GaSnNO4 in P21, No. 4 / r²SCAN+rVV10 / unit cell volume: 870.1 Å³ / number of formula units Z: 10
SrMgPt2Si2 in P-3m1, No. 164 / hybrid DFT (HSE06) / unit cell volume: 115.1 Å³ / number of atoms in the cell: 6
TiPtS2Te2 in P2/m / rev-vdW-DF2 / unit cell volume (Z = 1): 137.6 Å³
YB2C2 in P4/mbm, No. 127 / MACE-MPA-0 (machine-learned potential) / unit cell volume: 101.6 Å³ / number of atoms in the cell: 10
Rb2MnVBr6 in P21/c, No. 14 / r²SCAN+U+rVV10 / unit cell volume: 587.8 Å³ / number of formula units Z: 2
RuSn2 in I4/mcm, No. 140 / DFT (PBEsol) / unit cell volume: 230.8 Å³ / number of atoms in the cell: 12
B4Sb3P in P-43m, No. 215 / PET-MAD-S 1.6 (machine-learned potential) / unit cell volume: 129.6 Å³ / number of atoms in the cell: 8
Li3Pd2Ga3 in R3m, No. 160 / DFT (r2SCAN) / unit cell volume (hexagonal axes, Z = 3): 336.5 Å³
zircon-type yttrium arsenate in I41/amd, No. 141 / DFT (PBE) / unit cell volume: 325.2 Å³ / number of formula units Z: 4
RuCoPtSi6 in Imm2, No. 44 / DFT (PBE) / unit cell volume: 264.6 Å³ / number of atoms in the cell: 18
TiMo2S3Se3 in Cm, No. 8 / DFT (LDA) / unit cell volume (18 atoms): 326.9 Å³ / volume per atom: 18.16 Å³
Ti3Zn2Si in P4/mmm, No. 123 / DFT (LDA) / unit cell volume (Z = 1): 84.18 Å³ / volume per atom: 14.03 Å³
InGa4As5 in Imm2, No. 44 / PET-OMat-S (machine-learned potential) / unit cell volume: 498.5 Å³ / number of formula units Z: 2 / volume per atom: 24.92 Å³
Ba2CrUO6 in Fm-3m, No. 225 / r²SCAN+U / unit cell volume: 576.0 Å³ / number of atoms in the cell: 40
HfMoO4 in I41/amd, No. 141 / PET-OMat-S (machine-learned potential) / unit cell volume (24 atoms): 256.0 Å³
ScZrTi2Bi2 in I4mm / DFT (LDA) / unit cell volume (12 atoms): 248.4 Å³
CuSnOF7 in P4mm / r²SCAN+rVV10 / unit cell volume: 276.4 Å³ / number of atoms in the cell: 20 / volume per atom: 13.82 Å³
Ba4TeSI2 in Imma, No. 74 / DFT (PBEsol) / unit cell volume (32 atoms): 1234 Å³
Sr2Ca3IrPd in P-1 / DFT (PBEsol) / unit cell volume (14 atoms): 413.7 Å³ / volume per atom: 29.55 Å³
Bi8TaSb7O32 in P-1 / DFT (r2SCAN) / unit cell volume (48 atoms): 637.0 Å³ / volume per atom: 13.27 Å³
C34H24S2 in C2/c, No. 15 / r²SCAN+D4 / unit cell volume: 2357 Å³ / number of formula units Z: 4
ZnCN2 in R-3m / DFT (PBEsol) / unit cell volume (hexagonal axes, 12 atoms): 125.4 Å³
Zr3Rh2PdAlIn2 in Amm2 / MACE-MPA-0 (machine-learned potential) / unit cell volume (18 atoms): 338.9 Å³
tungsten hexachloride in R-3, No. 148 / MS2 / unit cell volume (hexagonal axes, 21 atoms): 616.8 Å³